Calculated properties

Formula	Space group	Theory	Result
monoclinic In5N2PAs2	Cm	HSE06	cell volume V (Z = 2) 436.5 Å³
hexagonal ZnV4C2P	P-6m2	HSE06	conventional cell volume 90.27 Å³; number of formula units Z 1; volume per atom 11.28 Å³
monoclinic Cu2GeS3	Cc	r²SCAN+D3	cell volume 431.0 Å³; number of atoms in the cell 24
BeSe2O5	P-1	r²SCAN+rVV10	volume of the conventional unit cell 217.1 Å³; number of atoms in the cell 16
rhombohedral CuCo	R-3m	MEAM (force field)	unit-cell volume (hexagonal axes, Z = 6) 137.7 Å³
Na2Li2Zn2SeS3	Cm	HSE06	unit-cell volume 381.4 Å³; number of formula units Z 2
tetragonal Hf2SrPb2O7	I4/mmm	HSE06	volume of the unit cell 355.9 Å³; number of formula units Z 2
rhombohedral AlZn3MgLi	R3m	MACE-MPA-0 (machine-learned potential)	volume of the conventional unit cell (hexagonal axes, 18 atoms) 298.9 Å³
rhombohedral Mn3Na2F12	R-3	r²SCAN+U	unit cell volume (hexagonal axes) 637.5 Å³; number of formula units Z 3
monoclinic AlGa2InO6	Cm	MACE-MPA-0 (machine-learned potential)	unit-cell volume 231.3 Å³; number of formula units Z 2
WMoSe4	P-6m2	PET-OMat-S+D3(BJ) (machine-learned potential)	unit cell volume 119.3 Å³; number of atoms in the cell 6
rhombohedral HfMgNaH5	R3m	r2SCAN	unit cell volume (hexagonal axes) 242.6 Å³; number of formula units Z 3